First-principles data

CsNaIrCl6 (P312) / r2SCAN+rVV10 / volume: 32 Å³/atom
F6K2Ti (Fm-3m, #225) / HSE / calculated band gap: 7.3 eV
H4PtSr2 (I4/mmm, #139), +1% biaxial strain in the (001) plane / optB88-vdW / volume: 15 Å³/atom
AlFeNb (Amm2, #38), (100) surface plane / r²SCAN (remark: on the Nb side of (100), N next to Al and Nb, H to Nb) / energy of NH3's fragments side by side in r2SCAN: -1.70 eV